Within r2SCAN, Al₁₀Rh₂La (#63) is found to have a free-carrier plasma energy without interband screening of 2.75 eV, a minimum Drude plasma frequency over polarization directions of 2.50 eV, a lowest plasmon excitation energy of 16.03 eV, a −Re(ε)/Im(ε) at a wavelength of 633 nm of 0.01, an opaque-surface solar absorptance α_sol of 38 % and a luminous transmittance of a 10 nm thick film of 15 %.

Within r2SCAN, Zn₃YCa (#63) is found to have a free-carrier plasma energy without interband screening of 4.12 eV, a minimum Drude plasma frequency over polarization directions of 2.16 eV, a lowest plasmon excitation energy of 12.17 eV, a −Re(ε)/Im(ε) at a wavelength of 633 nm of 1.2, an opaque-surface solar absorptance α_sol of 32 % and a luminous transmittance of a 10 nm thick film of 43 %.

V₂Nb₂C₃ (#12) was studied in r2SCAN, where its free-carrier plasma energy without interband screening equals 4.20 eV, its minimum Drude plasma frequency over polarization directions equals 3.62 eV, its lowest plasmon excitation energy equals 23.09 eV, its opaque-surface solar absorptance α_sol equals 44 %, its luminous transmittance of a 10 nm thick film equals 23 % and its energy width ΔE of the hyperbolic window equals 0.00 eV.

Within r2SCAN, MgAgAuIn (F-43m) is found to have a free-carrier plasma energy without interband screening of 7.73 eV, a lowest plasmon excitation energy of 10.83 eV, a −Re(ε)/Im(ε) at a wavelength of 633 nm of 0.39, an opaque-surface solar absorptance α_sol of 26 %, a luminous transmittance of a 10 nm thick film of 13 % and a mean imaginary part of the interband dielectric function from 800 to 2500 nm of 19.

BiSc₂N (#129) was studied in r2SCAN, where its free-carrier plasma energy without interband screening equals 1.60 eV, its minimum Drude plasma frequency over polarization directions equals 1.46 eV, its lowest plasmon excitation energy equals 15.05 eV, its opaque-surface solar absorptance α_sol equals 56 %, its luminous transmittance of a 10 nm thick film equals 31 % and its energy width ΔE of the hyperbolic window equals 0.00 eV.

In₂Pd₃RhLa₂ (#156) was studied in r2SCAN, where its free-carrier plasma energy without interband screening equals 4.19 eV, its minimum Drude plasma frequency over polarization directions equals 3.04 eV, its lowest plasmon excitation energy equals 11.46 eV, its −Re(ε)/Im(ε) at a wavelength of 633 nm equals 0.31, its opaque-surface solar absorptance α_sol equals 40 % and its luminous transmittance of a 10 nm thick film equals 38 %.

TbCu2Ge2 (I4/mmm) was studied in r2SCAN, where its free-carrier plasma energy without interband screening equals 4.94 eV, its minimum Drude plasma frequency over polarization directions equals 4.82 eV, its lowest plasmon excitation energy equals 16.12 eV, its −Re(ε)/Im(ε) at a wavelength of 633 nm equals 0.09, its opaque-surface solar absorptance α_sol equals 45 % and its luminous transmittance of a 10 nm thick film equals 30 %.

Within r2SCAN, Zr₃AgBa₄O₁₂ (#229) is found to have a free-carrier plasma energy without interband screening of 2.41 eV, a lowest plasmon excitation energy of 1.18 eV, an above-plasmon transparency window width of 0.27 eV, an opaque-surface solar absorptance α_sol of 75 %, a luminous transmittance of a 10 nm thick film of 85 % and a mean imaginary part of the interband dielectric function from 800 to 2500 nm of 3.1.

AuPt₄Ca (#216) was studied in r2SCAN, where its free-carrier plasma energy without interband screening equals 4.69 eV, its −Re(ε)/Im(ε) at a wavelength of 633 nm equals 0.28, its opaque-surface solar absorptance α_sol equals 35 %, its luminous transmittance of a 10 nm thick film equals 25 % and its mean imaginary part of the interband dielectric function from 800 to 2500 nm equals 42.

Within r2SCAN, RhMg₂Te (#63) is found to have a free-carrier plasma energy without interband screening of 3.91 eV, a minimum Drude plasma frequency over polarization directions of 2.92 eV, a lowest plasmon excitation energy of 14.83 eV, an opaque-surface solar absorptance α_sol of 57 %, a luminous transmittance of a 10 nm thick film of 46 % and an energy width ΔE of the hyperbolic window of 0.54 eV.

Within r2SCAN, AlRhYb (#62) is found to have a free-carrier plasma energy without interband screening of 3.23 eV, a minimum Drude plasma frequency over polarization directions of 2.67 eV, a lowest plasmon excitation energy of 14.90 eV, a −Re(ε)/Im(ε) at a wavelength of 633 nm of 0.23, an opaque-surface solar absorptance α_sol of 38 % and a luminous transmittance of a 10 nm thick film of 25 %.

Ir₂Y₂La₃ (#12) was studied in r2SCAN, where its free-carrier plasma energy without interband screening equals 2.85 eV, its minimum Drude plasma frequency over polarization directions equals 2.37 eV, its lowest plasmon excitation energy equals 11.73 eV, its −Re(ε)/Im(ε) at a wavelength of 633 nm equals 0.24, its opaque-surface solar absorptance α_sol equals 42 % and its luminous transmittance of a 10 nm thick film equals 32 %.